1. trigonal Au1 Co2 Cu2 In1 (space group P3m1), pressure: 16 GPa: DFT (PBEsol) ΔV/V -7.782 %